rVV10 run on LiAgTeBr6 (R3, No. 146) finished: cell volume (hexagonal axes, 27 atoms) = 774.4 Å³
r2SCAN meta-GGA run on ScAl2In3N6 (P2/m, No. 10) finished: cell volume (12 atoms) = 133.4 Å³
HSE06 hybrid DFT run on KMgCoFe3O8 (P3, No. 143) finished: cell volume = 173.6 Å³, number of formula units Z = 1, volume per atom = 12.40 Å³
HSE06 hybrid DFT run on Ti3O (R-3c, No. 167) finished: cell volume (hexagonal axes, Z = 6) = 321.5 Å³
MEAM (force field) run on PtCu2 (C2/m, No. 12) finished: cell volume = 156.2 Å³, number of atoms in the cell = 12
HSE06 hybrid DFT run on NaErSiO4 (Pnma, No. 62) finished: cell volume (Z = 4) = 360.6 Å³
vdW-DF3-opt2 run on Zr4PSBr4 (P-3m1) finished: cell volume (Z = 1) = 229.9 Å³
DFT (PBE) run on indium nitride (InN) (P-6m2, No. 187) finished: cell volume (Z = 1) = 27.17 Å³
HSEsol run on CuAlSiO4 (I-4, No. 82) finished: cell volume (14 atoms) = 165.3 Å³, volume per atom = 11.80 Å³
r2SCAN+rVV10 run on VReO6 (Pc, No. 7) finished: cell volume (Z = 2) = 195.4 Å³
HSE06 hybrid DFT run on pyrite-type ruthenium disulfide (Pa-3, No. 205) finished: cell volume = 175.1 Å³, number of atoms in the cell = 12
DFT-LDA run on ordered Sn0.5Ge0.5O (Cmc21, No. 36) finished: cell volume (16 atoms) = 245.1 Å³
DFT (PBEsol) run on rubidium hexafluorosilicate (Rb2SiF6) (Fm-3m, No. 225) finished: cell volume = 592.6 Å³, number of formula units Z = 4, volume per atom = 16.46 Å³
SevenNet-l3i5 (machine-learned potential) run on ZrTi3Se8 (P-4m2, No. 115) finished: cell volume = 285.5 Å³, number of formula units Z = 1
r2SCAN meta-GGA run on LaAu2Zn2 (I4/mmm, No. 139) finished: cell volume = 208.8 Å³, number of formula units Z = 2
DFT (PBEsol) run on InGa3Sb3As (Pmm2, No. 25) finished: cell volume = 227.0 Å³, number of formula units Z = 1
r2SCAN meta-GGA run on Sc4MgAg3 (Pmmm, No. 47) finished: cell volume = 164.6 Å³, number of formula units Z = 1
r2SCAN meta-GGA run on LiPF6 (P312) finished: cell volume = 82.00 Å³, number of atoms in the cell = 8, volume per atom = 10.25 Å³
HSE06 hybrid DFT run on Mg3HgO4 (Pmn21) finished: cell volume = 208.8 Å³, number of atoms in the cell = 16, volume per atom = 13.05 Å³
r2SCAN meta-GGA run on K2SrSiO4 (I-42m) finished: cell volume = 268.1 Å³, number of atoms in the cell = 16
r2SCAN meta-GGA run on Na3W2Mo2O13 (I4/mmm, No. 139) finished: cell volume = 490.4 Å³, number of atoms in the cell = 40
r2SCAN+rVV10 run on Ba2NiSbN (P4/mmm) finished: cell volume (Z = 1) = 128.0 Å³
MACE-MPA-0 (machine-learned potential) run on IrSbTe (Pca21) finished: cell volume = 271.7 Å³, number of formula units Z = 4
r2SCAN meta-GGA run on Li3FeN2 (Cm) finished: cell volume = 326.9 Å³, number of atoms in the cell = 36